When wurtzite CdS (P63mc) is calculated with PET-MAD-S 1.6 (machine-learned potential), the E − E_ZB is -5.41 meV/atom. We ran r2SCAN on hexagonal cadmium selenide (P6_3/mmc) and found that its E − E_ZB is 138.9 meV/atom. We ran WC on hexagonal boron phosphide (P6_3/mmc) (remark: doubtful: it includes the strain energy of another functional's geometry) and found that its E − E_ZB is 1148 meV/atom. We ran PBEsol on ZnSe (P63/mmc) and found that its E − E_ZB is 271.5 meV/atom.